First-principles data

Q: What does GGA-PBE give for baddeleyite-type TiO2 (space group P2_1/c, #14)?
A: The volume of the unit cell (12 atoms) is 119.6 Å³.

Q: What does MACE-MPA-0 (machine-learned potential) give for AlBP2 (space group P-4m2, #115)?
A: The volume of the unit cell (Z = 1) is 63.06 Å³ and the volume per atom is 15.77 Å³.

Q: What does GGA-PBE give for RuTiSn intermetallic (space group P6_3/mmc, #194)?
A: The volume of the unit cell (Z = 2) is 101.3 Å³ and the volume per atom is 16.89 Å³.

Q: What does GGA-PBEsol give for Ba4Cu2Sb3P (space group Cm, #8)?
A: The volume of the unit cell (20 atoms) is 632.2 Å³ and the volume per atom is 31.61 Å³.

Task: estimate the GGA-PBE result for Tc2PdAl2 intermetallic (space group I4/mmm, #139).
Answer: volume of the unit cell (Z = 2) 142.1 Å³

Task: estimate the r2SCAN meta-GGA result for B2 MnNi (space group Pm-3m).
Answer: volume of the unit cell 24.92 Å³, number of atoms in the cell 2 and volume per atom 12.46 Å³

Q: What does LAK give for the platinum bismuth sulfide PtBiS (space group P2_13, #198)?
A: The volume of the unit cell is 275.6 Å³ and the number of atoms in the cell is 12.

Q: What does PET-MAD-S 1.6 (machine-learned potential) give for NaTl intermetallic (space group Fd-3m, #227)?
A: The volume of the unit cell is 420.5 Å³, the number of formula units Z is 8 and the volume per atom is 26.28 Å³.

Task: estimate the GGA-PBEsol result for Ca4PtO6 (space group R-3c).
Answer: volume of the unit cell (hexagonal axes) 833.2 Å³ and number of formula units Z 6

Task: estimate the r2SCAN meta-GGA result for NaBF4 (space group Pnma, #62).
Answer: volume of the unit cell 268.1 Å³, number of atoms in the cell 24 and volume per atom 11.17 Å³

Q: What does r2SCAN meta-GGA give for the calcium aluminum oxide CaAl2O4 (space group P2_1, #4)?
A: The volume of the unit cell (Z = 4) is 357.0 Å³.

Q: What does BEEF-vdW give for t-HfO2?
A: The volume of the unit cell (Z = 2) is 68.18 Å³.

Q: What does rVV10 give for SnH2Br2 (space group C2/c)?
A: The volume of the unit cell is 896.7 Å³, the number of formula units Z is 8 and the volume per atom is 22.42 Å³.

Task: estimate the GGA-PBEsol result for the hafnium zirconium nitride HfZr2N3 (space group P-3m1, #164).
Answer: volume of the unit cell 70.02 Å³ and number of atoms in the cell 6

Task: estimate the GGA-PBE result for Hf3ScGa2Al2 (space group C2/m).
Answer: volume of the unit cell 300.6 Å³ and number of formula units Z 2

Q: What does GFN1-xTB (tight binding) give for Si-XII?
A: The volume of the unit cell (hexagonal axes) is 477.3 Å³, the number of atoms in the cell is 24 and the volume per atom is 19.89 Å³.

Q: What does Stillinger-Weber (force field) give for Hg5S3SeTe (space group R3m, #160)?
A: The volume of the unit cell (hexagonal axes) is 815.0 Å³ and the number of formula units Z is 3.

Q: What does r2SCAN meta-GGA give for the indium bismuth tantalum oxide In3BiTa4O16 (space group P1, #1)?
A: The volume of the unit cell is 299.6 Å³, the number of formula units Z is 1 and the volume per atom is 12.48 Å³.

Q: What does TM give for the titanium telluride Ti2Te (space group I4/mmm, #139)?
A: The volume of the unit cell is 107.0 Å³, the number of atoms in the cell is 6 and the volume per atom is 17.84 Å³.

Task: estimate the r2SCAN meta-GGA result for Li4TeO4 (space group C2/m, #12).
Answer: volume of the unit cell (Z = 2) 212.4 Å³

Q: What does r2SCAN meta-GGA give for Zr2Co2Au intermetallic (space group P4/mbm, #127)?
A: The volume of the unit cell (10 atoms) is 159.6 Å³ and the volume per atom is 15.96 Å³.

Q: What does DFT-LDA give for the indium arsenide InAs (space group Pa-3, #205)?
A: The volume of the unit cell (Z = 8) is 394.5 Å³.

Q: What does r²SCAN+rVV10 give for the cesium aluminum chloride CsAlCl4 (space group P4/n, #85)?
A: The volume of the unit cell is 348.5 Å³ and the number of formula units Z is 2.

Task: estimate the MACE-MPA-0 (machine-learned potential) result for Y2MnTiO6 (space group P4/mmm).
Answer: volume of the unit cell (10 atoms) 118.6 Å³ and volume per atom 11.86 Å³